Simulation summary

Q: What does r2SCAN+rVV10 give for anti-K2NiF4-type Ca4OSb2?
A: The E_form is -1.88 eV/atom.

Task: estimate the PBE result for cubic BiCs2I6Na (space group No. 225).
Answer: E_form -1.08 eV/atom

Q: What does r2SCAN give for K2NaBF6 (space group Fm-3m)?
A: The E_form is -2.85 eV/atom.

Q: What does r2SCAN give for tetragonal CrN (space group No. 140)?
A: The E_form is -0.57 eV/atom.
Measurements on CrN (Fm-3m) find a formation enthalpy of -117.2 kJ/mol (298 K).

Task: estimate the r2SCAN result for trigonal NTaW (space group No. 156).
Answer: E_form -0.37 eV/atom

Task: estimate the r2SCAN result for cubic AlRuTi2 (space group No. 225).
Answer: E_form -0.48 eV/atom

Q: What does r2SCAN+rVV10 give for monoclinic AgS2Sb (space group No. 13)?
A: The E_form is -0.17 eV/atom.
In experiments on AgS2Sb (phase not stated), the formation enthalpy is -103 kJ/mol (298 K, EMF).

Q: What does r2SCAN+D4 give for orthorhombic BiBrSe (space group No. 62)?
A: The E_form is -0.63 eV/atom.

Task: estimate the LDA result for trigonal O8Si3Sn (space group No. 156) (remark: doubtful: it includes the strain energy of another functional's geometry).
Answer: E_form -2.57 eV/atom

Q: What does PBEsol give for rhombohedral BrPSr2 (space group No. 166)?
A: The E_form is -1.64 eV/atom.

Q: What does r2SCAN+U give for rhombohedral F5KNa4 (space group No. 166)?
A: The E_form is -2.93 eV/atom.

Q: What does r2SCAN+rVV10 give for monoclinic Cl2I3Sc (space group No. 12)?
A: The E_form is -1.37 eV/atom.

Task: estimate the PBE result for ZrSi (space group Fm-3m).
Answer: E_form -0.70 eV/atom
In the lab, ZrSi (FeB type, Pnma) shows a formation enthalpy of -37 kcal/mol (298 K).

Q: What does r2SCAN+rVV10 give for trigonal SbTe4TlZn2 (space group No. 164)?
A: The E_form is -0.32 eV/atom.

Q: What does r2SCAN give for rhombohedral C4MoTa3 (space group No. 166)?
A: The E_form is -0.42 eV/atom.

Q: What does r2SCAN give for orthorhombic Ac2CuSi2 (space group No. 63)?
A: The E_form is -0.61 eV/atom.

Task: estimate the r2SCAN result for tetragonal Na6O5Pb (space group No. 107).
Answer: E_form -1.43 eV/atom

Q: What does r2SCAN give for monoclinic C2Ti2V (space group No. 15)?
A: The E_form is -0.75 eV/atom.

Q: What does r2SCAN give for SrPd2AlGe (space group I4mm)?
A: The E_form is -0.74 eV/atom.

Task: estimate the PBEsol result for rhombohedral AlCHfN (space group No. 160).
Answer: E_form -0.89 eV/atom

Q: What does r2SCAN give for trigonal B10HOs6Ru2 (space group No. 164)?
A: The E_form is -0.26 eV/atom.

Task: estimate the r2SCAN+rVV10 result for AgNbS2 (space group P63/mmc).
Answer: E_form -0.88 eV/atom

Q: What does r2SCAN give for monoclinic AuSbTe (space group No. 15)?
A: The E_form is -0.14 eV/atom.

Q: What does r2SCAN+rVV10 give for monoclinic FO3PSn (space group No. 14)?
A: The E_form is -2.28 eV/atom.

Task: estimate the r2SCAN result for cubic F3KO9Ta4 (space group No. 198).
Answer: E_form -3.17 eV/atom

Task: estimate the WC result for CaAs2O6 (space group P-31m) (remark: doubtful: it includes the strain energy of another functional's geometry).
Answer: E_form -1.81 eV/atom

Task: estimate the r2SCAN+rVV10 result for trigonal FRb2ScSe2 (space group No. 164).
Answer: E_form -2.22 eV/atom

Q: What does PBE give for monoclinic CaSc3Si5Zr (space group No. 11)?
A: The E_form is -0.74 eV/atom.

Task: estimate the r2SCAN+U result for trigonal Cl6MnRa2 (space group No. 147).
Answer: E_form -2.46 eV/atom

Task: estimate the r2SCAN+rVV10 result for trigonal Cl6Li2Pd (space group No. 162).
Answer: E_form -1.20 eV/atom

Task: estimate the r2SCAN result for rhombohedral AlCu2Lu (space group No. 166).
Answer: E_form -0.38 eV/atom

Task: estimate the r2SCAN+U result for monoclinic Cl4MnRb (space group No. 13).
Answer: E_form -1.58 eV/atom